Q: What does r²SCAN give for tetragonal FeNiSi4 (space group P4/mmm)?
A: The unit cell volume (6 atoms) is 76.43 Å³.

Q: What does GFN1-xTB (tight binding) give for trigonal InGa3N3Sb (space group P3m1)?
A: The unit cell volume is 124.6 Å³ and the number of atoms in the cell is 8.

Q: What does r2SCAN+rVV10 give for hexagonal Th3U2Sb4 (space group P63/mcm)?
A: The volume of the unit cell (18 atoms) is 507.4 Å³.

Task: estimate the r2SCAN+rVV10 result for monoclinic SCl2 (space group P21).
Answer: unit-cell volume 155.1 Å³, number of formula units Z 2 and volume per atom 25.85 Å³

Task: estimate the r²SCAN result for monoclinic Ca2AuGa (space group P21/m).
Answer: unit-cell volume (8 atoms) 207.6 Å³ and volume per atom 25.95 Å³

Task: estimate the r²SCAN result for C14 TiMn2.
Answer: volume of the conventional unit cell 170.2 Å³ and number of atoms in the cell 12

Task: estimate the r²SCAN result for Cs4(O2)3 (space group P1).
Answer: volume of the unit cell (Z = 2) 466.4 Å³

Task: estimate the HSE result for rhombohedral Sr2SbCl (space group R-3m).
Answer: unit cell volume (hexagonal axes, Z = 3) 423.4 Å³ and volume per atom 35.28 Å³

Task: estimate the HSE result for trigonal Tl2SnF6 (space group P-3m1).
Answer: cell volume (Z = 1) 162.5 Å³ and volume per atom 18.05 Å³

Task: estimate the DFT-LDA result for Pb4SSe2Te (space group P4mm).
Answer: volume of the conventional unit cell (8 atoms) 230.7 Å³

Task: estimate the r²SCAN result for Fe6Ga2Al (space group P-3m1).
Answer: cell volume V (Z = 1) 111.7 Å³

Q: What does rVV10 give for orthorhombic CH4N2Se (space group Pmc21)?
A: The cell volume V is 376.8 Å³ and the number of atoms in the cell is 32.

Task: estimate the r²SCAN result for hexagonal Sr7Mg (space group P-6m2).
Answer: unit cell volume 411.5 Å³ and number of atoms in the cell 8

Q: What does r²SCAN give for albite NaAlSi3O8?
A: The unit cell volume (26 atoms) is 331.2 Å³ and the volume per atom is 12.74 Å³.

Q: What does r2SCAN+rVV10 give for Cs2Se3S2 (space group C2/m)?
A: The unit cell volume (Z = 2) is 484.7 Å³ and the volume per atom is 34.62 Å³.

Task: estimate the rev-vdW-DF2 result for trigonal Se (space group P3121) (remark: doubtful: it relaxed to a cell whose proportions differ from the given one's by over 8%).
Answer: volume of the unit cell 75.65 Å³ and number of atoms in the cell 3

Task: estimate the r²SCAN result for hexagonal YRh (space group P63/mmc).
Answer: unit cell volume 88.27 Å³, number of formula units Z 2 and volume per atom 22.07 Å³

Q: What does HSE give for monoclinic CaGeO3 (space group C2/c)?
A: The conventional cell volume is 540.8 Å³, the number of atoms in the cell is 40 and the volume per atom is 13.52 Å³.

Task: estimate the r2SCAN+rVV10 result for triclinic Cs2SnO2 (space group P-1).
Answer: conventional cell volume 546.4 Å³ and number of atoms in the cell 20

Task: estimate the r2SCAN+U+rVV10 result for cubic K2MnCl4 (space group Fd-3m).
Answer: cell volume V (Z = 8) 1674 Å³

Q: What does GGA-PBE give for cubic Fe12Ni11C6 (space group Fm-3m)?
A: The volume of the unit cell (116 atoms) is 1121 Å³ and the volume per atom is 9.660 Å³.

Task: estimate the r²SCAN result for tetragonal Ni4AgAl5 (space group P4/mmm).
Answer: cell volume V 126.1 Å³ and number of atoms in the cell 10

Q: What does r²SCAN give for hexagonal K2CO3 (space group P63/mmc)?
A: The volume of the unit cell is 195.0 Å³ and the number of formula units Z is 2.

Task: estimate the HSE result for orthorhombic BaSr2O3 (space group Immm).
Answer: conventional cell volume 221.6 Å³ and number of atoms in the cell 12

Q: What does GGA-PBE give for rhombohedral Au2AgSn3 (space group R-3c)?
A: The unit cell volume (hexagonal axes, 36 atoms) is 861.4 Å³ and the volume per atom is 23.93 Å³.

Task: estimate the GGA-PBEsol result for tetragonal RbKBi4 (space group I-4m2).
Answer: unit cell volume 425.9 Å³ and number of formula units Z 2

Q: What does r2SCAN+D4 give for monoclinic (POCl3)(Cl2)2 (space group Cm)?
A: The unit cell volume (Z = 2) is 524.7 Å³.

Q: What does HSE give for orthorhombic NaAg3ZrSe2S2 (space group Cmm2)?
A: The cell volume is 487.0 Å³ and the number of formula units Z is 2.

Task: estimate the SevenNet-l3i5 (machine-learned potential) result for MgZn4Se3Te2 (space group R3m).
Answer: unit cell volume (hexagonal axes, 30 atoms) 804.6 Å³

Task: estimate the r2SCAN+rVV10 result for rhombohedral Pd33Se4 (space group R3).
Answer: unit cell volume (hexagonal axes) 1669 Å³ and number of atoms in the cell 111

Q: What does r2SCAN+rVV10 give for monoclinic KTl3Te2SeS (space group P21)?
A: The cell volume (16 atoms) is 486.2 Å³ and the volume per atom is 30.39 Å³.

Task: estimate the r2SCAN+rVV10 result for cubic Laves phase YIr2.
Answer: volume of the unit cell 424.3 Å³, number of atoms in the cell 24 and volume per atom 17.68 Å³